1. Mg$_{2}$Na$_{2}$IO$_{6}$ (space group C2/m, No. 12): r²SCAN cell volume V (22 atoms) 269.9 Å³
2. AuMn$_{3}$Ti$_{4}$ (space group P4/mmm, No. 123): r²SCAN unit cell volume (8 atoms) 115.7 Å³
3. σ-Ni$_{2}$P$_{2}$O$_{7}$ (space group P2$_{1}$/c, No. 14): r2SCAN+U unit cell volume 228.8 Å³, number of formula units Z 2
4. Pb3SnTi2O9 (space group P4/mmm): GGA-PBE unit cell volume 195.1 Å³, number of formula units Z 1
5. BaTa2O6 (space group P-31m): BLYP volume of the conventional unit cell (Z = 1) 146.7 Å³
6. W$_{3}$N (space group P6$_{3}$22, No. 182): DFT-LDA cell volume 103.2 Å³, number of formula units Z 2
7. VZn$_{2}$N$_{3}$ (space group Cmc2$_{1}$, No. 36): r2SCAN+rVV10 cell volume 272.9 Å³, number of formula units Z 4, volume per atom 11.37 Å³
8. AuRb$_{6}$H$_{3}$Cl$_{2}$ (space group C2/m, No. 12): r2SCAN+rVV10 volume of the unit cell 758.9 Å³, number of atoms in the cell 24, volume per atom 31.62 Å³
9. NpAuI$_{5}$ (space group C2/c, No. 15): r2SCAN+rVV10 unit-cell volume (Z = 4) 1161 Å³
10. SnZn$_{2}$O$_{4}$ (space group C2/m, No. 12): r2SCAN+rVV10 volume of the conventional unit cell 169.1 Å³, number of atoms in the cell 14
11. Ag$_{3}$ZnPt$_{4}$La$_{2}$ (space group C222, No. 21): PET-MAD-S 1.6 (machine-learned potential) unit cell volume 408.8 Å³, number of formula units Z 2
12. PdPtNiTe6 (space group P312): SevenNet-0 (machine-learned potential) conventional cell volume (9 atoms) 228.0 Å³
13. yttrium scandium gallium garnet (Ga$_{3}$Sc$_{2}$Y$_{3}$O$_{12}$): r²SCAN unit cell volume 1946 Å³, number of atoms in the cell 160
14. Ni$_{4}$Ti$_{3}$Ge$_{4}$ (space group Immm, No. 71): GGA-PBEsol unit cell volume (22 atoms) 297.4 Å³
15. HgPb$_{2}$Sn$_{2}$Te$_{5}$ (space group Cm, No. 8): GGA-PBEsol cell volume V 623.2 Å³, number of atoms in the cell 20
16. ZrTe2 (space group C2/m): r2SCAN+rVV10 conventional cell volume (Z = 4) 320.2 Å³, volume per atom 26.68 Å³
17. NO$_{2}$OsF$_{6}$ (space group Cmmm, No. 65): r2SCAN+rVV10 unit-cell volume (Z = 2) 252.4 Å³
18. CoBiBa$_{2}$O$_{5}$ (space group P$\bar{1}$, No. 2): r2SCAN+U volume of the unit cell (Z = 2) 306.7 Å³
19. tetragonal YNbO4 (space group I41/a): PET-OMAD-S (machine-learned potential) unit cell volume (Z = 4) 291.5 Å³, volume per atom 12.14 Å³
20. GaLu$_{2}$ (space group I4/mmm, No. 139): AM05 unit cell volume (6 atoms) 137.7 Å³
21. YScGa2O6 (space group P21/c): GGA-PBEsol unit cell volume 233.1 Å³, number of atoms in the cell 20
22. FeMnCoO$_{4}$ (space group P4$_{1}$22, No. 91): r2SCAN+U unit cell volume 297.6 Å³, number of atoms in the cell 28, volume per atom 10.63 Å³
23. Li2InGaTe4 (space group I-42m): MACE-MPA-0 (machine-learned potential) unit cell volume 509.6 Å³, number of atoms in the cell 16
24. BiLuNaI (space group P4/mmm, No. 123): GGA-PBE volume of the unit cell (4 atoms) 125.7 Å³